First-principles data

Co3Ni5Sn4 (P3m1) by revTPSS (remark: doubtful) => net magnetization 0.30 μ_B/atom
BaFeF5 (P21/c) by r2SCAN+U => net magnetization 0.00 μ_B/atom